First-principles data

Hf5MoIn2 (I4/mmm) by r²SCAN -> volume of the unit cell (Z = 2) 333.9 Å³
ZrSi₃O₈ (P2/m, No. 10) by r2SCAN+D3(BJ)-ATM -> cell volume V (Z = 1) 107.2 Å³, volume per atom 8.935 Å³
RbRhTe₂ (R3̄m, No. 166) by HSE06 -> unit cell volume (hexagonal axes, Z = 3) 350.7 Å³
cadmium selenate (Cmcm, No. 63) by GGA-PBE -> unit cell volume (Z = 4) 363.3 Å³
NiCuAl2 (P4/mmm) by r²SCAN -> cell volume V (4 atoms) 49.09 Å³, volume per atom 12.27 Å³
SnSi₃S₈ (C2, No. 5) by HSE06 -> unit cell volume 582.7 Å³, number of formula units Z 2, volume per atom 24.28 Å³
Sr₂SeF₂ (I4/mmm, No. 139) by LDA -> unit-cell volume (10 atoms) 195.1 Å³
YCu₂ (Imma, No. 74) by PET-MAD (a learned potential that was trained on r2SCAN), at its own relaxed structure and not DFT's -> unit-cell volume 210.6 Å³, number of atoms in the cell 12, volume per atom 17.55 Å³
Al3PAsSb (P3m1) by LDA -> volume of the unit cell (Z = 1) 140.7 Å³, volume per atom 23.45 Å³
ErFe6Ga6 (Immm) by GGA-PBE -> volume of the unit cell (Z = 2) 368.2 Å³
V₈Pd (I4/mmm, No. 139) by r²SCAN -> unit cell volume 240.8 Å³, number of formula units Z 2
ZnSnGe₄As₂ (P4̄m2, No. 115) by r2SCAN+rVV10 -> volume of the unit cell 191.0 Å³, number of formula units Z 1, volume per atom 23.88 Å³
NaAm(CO₃)₂ (Pmc2₁, No. 26) by r²SCAN -> volume of the conventional unit cell (Z = 2) 230.8 Å³
Co₅Ga₆ (Immm, No. 71) by r²SCAN -> unit cell volume (Z = 2) 272.8 Å³
cubic BZO by GGA-PBE -> conventional cell volume 75.43 Å³, number of atoms in the cell 5
Ca₂MgAl (Fm3̄m, No. 225) by r²SCAN -> unit cell volume 444.5 Å³, number of formula units Z 4